Calculated properties

Compound	Symmetry	Functional	Result
Ag2 Cl6 Cr1 K1	R3	r²SCAN+U+rVV10	average partial charge on potassium by Bader partitioning 0.86 e; average partial charge on silver by Bader partitioning 0.63 e; average partial charge on chromium by Bader partitioning 1.67 e; average partial charge on chlorine by Bader partitioning -0.63 e
Se4 Sn1 Zr1	Imm2	r²SCAN+rVV10	average partial charge on zirconium by Bader partitioning 1.97 e; average partial charge on tin by Bader partitioning 0.91 e; average partial charge on selenium by Bader partitioning -0.72 e